CaCu5Al2 (Immm, orthorhombic)
functional: DFT (r2SCAN)
interband contribution to ε2 at 3 eV: 5.9
interband contribution to ε2 at 5 eV: 5.2